DFT results

Al₄CdSSb₄ (R3m, No. 160), 600 K by r2SCAN+rVV10 -> 50% thermal conductivity accumulation frequency at 100 nm grain size 65 cm-1, 90% thermal conductivity accumulation frequency at 100 nm grain size 107 cm-1
NaBC6H3F5 (P21), holes by HSE06 + SOC -> thermopower at 600 K for a doping level of 1e+18 cm⁻³ 788 μV K⁻¹, thermopower at 600 K for a doping level of 1e+19 cm⁻³ 590 μV K⁻¹, thermopower at 600 K for a doping level of 1e+20 cm⁻³ 392 μV K⁻¹, thermopower at 600 K for a doping level of 1e+21 cm⁻³ 194 μV K⁻¹
HO₂RbS (C2/m, No. 12), substitutional Ra on the Rb site (Ra_Rb) (5-fold site), 1 in every 8 substituted by optB86b-vdW (remark: doubtful) -> calculated widest DOS gap near the Fermi level E_F 1.107 eV
Rb2ThCl8 (C2/m) by r2SCAN+rVV10 -> ΔE_hull 73 meV atom⁻¹, cohesion energy 3.72 eV per atom, volumetric mass density 3.10 g/cm3, formation energy per atom including spin-orbit coupling -2.040 eV per atom
HfAu4In (C2/m), (001) surface, ending in half a plane of In over Au by DFT (r2SCAN) -> work function Φ 4.44 eV
aluminum(III) oxide (R3m, No. 160) by DFT (r2SCAN) -> ΔE_hull 107 meV atom⁻¹, cohesion energy 6.34 eV per atom, volumetric mass density 3.75 g/cm3 [measured: Al2O3 (trigonal, R-3c): density 3.9 g/cm³; Al2O3 (α, R-3c): cohesive energy 3052 kJ/mol (0 K, from formation enthalpies)]
Cl₅CoCuK (C2/c, No. 15) by r2SCAN+U+rVV10 -> magnitude of the Cu quadrupole coupling constant 74.5 MHz, max. NQR freq. (Cu) 37.3 MHz, Co-site V_zz -2.23 ×10²¹ V/m², quadrupole asymmetry parameter for cobalt 0.82, magnitude of the Co quadrupole coupling constant 22.7 MHz, max. NQR freq. (Co) 4.50 MHz
Ba₃CrHf₂O₉ (C2/m, No. 12) by r2SCAN+U -> magnitude of the Hf quadrupole coupling constant 388 MHz, max. NQR freq. (Hf) 82.4 MHz
magnesium metastannate (Pbca, No. 61) by hybrid DFT (HSE06) -> calculated minimum direct band gap 3.18 eV
ordered Na₀.₅Li₀.₅SnCl₃ (R3, No. 146) by vdW-DF2 -> average volume per atom 27.9 A^3/atom
VP2O6 (C2/c) by r2SCAN+U -> elastic modulus c44 49.2 GPa, elastic modulus c55 44.9 GPa, elastic modulus c66 85.7 GPa, elastic modulus c15 1.5 GPa, elastic modulus c25 -9.0 GPa, elastic modulus c35 -23.0 GPa
O₄TiV (Pmc2₁, No. 26) by DFT (PBEsol) -> net magnetic moment μ 0.17 Bohr magnetons per atom
SiO₂(001) (P4₁2₁2)/ZrN(100) by r2SCAN+rVV10 (remark: this method missed its lab check) -> film ε_∞,zz (z along the surface normal) 2.25
Ga₃Ni₅Sn₂ (Cmcm, No. 63) by DFT (r2SCAN) -> intraband plasma frequency 4.50 eV, rms band velocity at the Fermi level 5.31 ×10⁵ m/s, ρ_0λ product 13.6 ×10⁻¹⁶ Ω m², min. plasma freq. 3.72 eV, Drude plasma energy (maximum over directions) 5.76 eV, electrical resistivity times electron mean free path (ρ·λ) for transport along the best axis 9.07 ×10⁻¹⁶ Ω m²
Dy₂Ge₂Mg (P4/mbm, No. 127), (110) surface, terminated by 2 Mg, with Dy beneath and, on the other side, Dy-terminated, with Ge beneath by DFT (r2SCAN) -> surface energy averaged over both terminations 1.49 J m-2, isotropic part of the mean tensile surface stress 0.9 N/m
HoKS₂ (R3̄m, No. 166) by hybrid DFT (HSE06) (remark: 4f levels left out) -> calculated minimum direct band gap 4.02 eV
B₂GaRh₅Sc₂ (P4/mbm, No. 127) by DFT (r2SCAN) -> CIELAB lightness 75, color coordinate a* -1, b* (CIELAB color) 5, chroma C* 5
ordered Sc₀.₂₅Ga₀.₅Al₀.₂₅N (Cmmm, No. 65) by mBEEF -> formation energy per atom -0.89 eV per atom
ordered Ba₀.₅Sr₀.₅PtGaSn₂ (Amm2, No. 38) by hybrid DFT (HSE06) -> average volume per atom 24.7 A^3/atom
MgPtZr (Pnma, No. 62) by DFT (r2SCAN) -> N(E_F) including spin-orbit coupling 0.63 per eV per atom, cohesive energy including spin-orbit coupling 4.97 eV per atom
Ni(111) deposited on YOF(0001) by r2SCAN+rVV10 with HSE06 band edges (remark: this method failed a lab check: a barrier's change between two metals on one substrate) -> n-type SBH 2.92 eV, p-type SBH 3.73 eV
C15 NbCo2 (Fd-3m) by DFT (r2SCAN) -> vibrational contribution to the free energy at 50 K 36 meV atom⁻¹, vibrational contribution to the free energy at 100 K 34 meV atom⁻¹, vibrational contribution to the free energy at 200 K 19 meV atom⁻¹, vibrational contribution to the free energy at 298 K -7 meV atom⁻¹, vibrational contribution to the free energy at 600 K -127 meV atom⁻¹, vibrational contribution to the free energy at 1000 K -345 meV atom⁻¹
Sr2AlO3Cl (P4/nmm) by hybrid DFT (HSE06) -> calculated minimum direct band gap 6.13 eV
PdRh₃Sn₄Sr₂ (P4̄m2, No. 115) by DFT (r2SCAN) -> reflectivity at 450 nm 43 %, reflectivity at 550 nm 56 %, reflectivity at 633 nm 61 %, reflectivity at 650 nm 62 %
zircon (ZrSiO₄) by r2SCAN+D3 -> ε(0) 12.2 [measured: static permittivity 12.5 (zircon)]
ZnO(101̄0) covered by TiSe by r2SCAN with HSE06 band edges (remark: this method failed its lab check) -> n-type SBH -0.29 eV, p-type SBH 2.79 eV
FeHfPd₆ (P4/mmm, No. 123) by DFT (r2SCAN) -> shear modulus μ 78.6 GPa, tensile modulus 207 GPa, Poisson's ratio ν 0.32, volumetric mass density 12 g/cm3, K 189 GPa, elastic anisotropy (universal index) 0.75
AgZn₃ (Pmm2, No. 25) by DFT (r2SCAN) -> transport spin polarization (negative if minority spins dominate) 0.00 %, minimum plasma energy ħω_p over all directions 8.55 eV, maximum directional plasma frequency ω_p,max 8.81 eV, resistivity–mean free path product 9.5 10⁻¹⁶ Ω m², best-axis ρλ product 9.5 10⁻¹⁶ Ω m², ρ × λ (worst-case axis) 9.7 10⁻¹⁶ Ω m²
V4GeSiC2 (P-6m2) by DFT (r2SCAN) -> shortest V–C bond length 2.03 Å, shortest V–Si bond length 2.53 Å, shortest V–Ge bond length 2.60 Å
CrMo₆Nb (Amm2, No. 38) by DFT (r2SCAN) -> average QTAIM charge of Nb 0.66 e, average QTAIM charge of Mo -0.14 e, average QTAIM charge of Cr 0.18 e
CdNi₂O₄ (I4₁/amd, No. 141) by r2SCAN+U -> compression modulus 153 GPa
Li₂MgNpS₄ (P2/m, No. 10) by DFT (r2SCAN) -> energy separation to the next valence band of the same spin 0.13 eV